| compound | symmetry | method | electronic heat capacity coefficient γ [mJ/(mol K²)] |
|---|---|---|---|
| Hf3V4N7 | C2/m | PBEsol+DMFT | 13.80 |
| Ti2V2C3 | R-3m | PBEsol+DMFT | 15.729 |